Calculated properties

Calculations on monoclinic Sr₂Cu(PO₄)₂ [C2/m] (absolute temperature 300 K) with r²SCAN yield a cubic force at classical thermal amplitudes (% of harmonic) of 14, a 4ph percentage of the scattering rate of heat-carrying modes of 15 and a 100 × κC/(κP + κC) of 9.
With r²SCAN, we obtain for SmF3 [Pnma] (at 600 K) a cubic force at classical thermal amplitudes (% of harmonic) of 23, a 4ph percentage of the scattering rate of heat-carrying modes of 8 and a 100 × κC/(κP + κC) of 21.
Calculations on monoclinic LaAs₂P [Pm] (absolute temperature 300 K) with r²SCAN yield a cubic force at classical thermal amplitudes (% of harmonic) of 18, a 4ph percentage of the scattering rate of heat-carrying modes of 6 and a 100 × κC/(κP + κC) of 1.
With r²SCAN+U, we obtain for orthorhombic In₂MoSbO₈ [Cmmm] (absolute temperature 600 K) a cubic force at classical thermal amplitudes (% of harmonic) of 20, a 4ph percentage of the scattering rate of heat-carrying modes of 11 and a 100 × κC/(κP + κC) of 6.
With r²SCAN+U, we obtain for MnFeSi2O6 [C2/c] (at 300 K) a cubic force at classical thermal amplitudes (% of harmonic) of 14, a 4ph percentage of the scattering rate of heat-carrying modes of 11 and a 100 × κC/(κP + κC) of 12.
Calculations on trigonal MgBe₂P₂ [P3̄m1] (absolute temperature 300 K) with r²SCAN yield a cubic force at classical thermal amplitudes (% of harmonic) of 20, a 4ph percentage of the scattering rate of heat-carrying modes of 11 and a 100 × κC/(κP + κC) of 1.
Calculations on Ba2CaCu3F14 [C2/c] (at 300 K) with r²SCAN yield a cubic force at classical thermal amplitudes (% of harmonic) of 21, a 4ph percentage of the scattering rate of heat-carrying modes of 12 and a 100 × κC/(κP + κC) of 37.
With r²SCAN, we obtain for orthorhombic ScTaO₄ (scandium orthotantalate) [Pnc2] (absolute temperature 300 K) a cubic force at classical thermal amplitudes (% of harmonic) of 14, a 4ph percentage of the scattering rate of heat-carrying modes of 3 and a 100 × κC/(κP + κC) of 4.
Calculations on triclinic PdP₃O₉ [P1̄] (absolute temperature 300 K) with r²SCAN yield a cubic force at classical thermal amplitudes (% of harmonic) of 13, a 4ph percentage of the scattering rate of heat-carrying modes of 22 and a 100 × κC/(κP + κC) of 8.
Calculations on GaSbO4 [P21/c] (at 600 K) with r²SCAN yield a cubic force at classical thermal amplitudes (% of harmonic) of 17, a 4ph percentage of the scattering rate of heat-carrying modes of 9 and a 100 × κC/(κP + κC) of 7.
With r²SCAN, we obtain for monoclinic AlNbO4 [C2/m] (at 300 K) a cubic force at classical thermal amplitudes (% of harmonic) of 13, a 4ph percentage of the scattering rate of heat-carrying modes of 7 and a 100 × κC/(κP + κC) of 3.
With r²SCAN, we obtain for rhombohedral AuAlS₂ [R3̄m] (absolute temperature 300 K) a cubic force at classical thermal amplitudes (% of harmonic) of 16, a 4ph percentage of the scattering rate of heat-carrying modes of 16 and a 100 × κC/(κP + κC) of 1.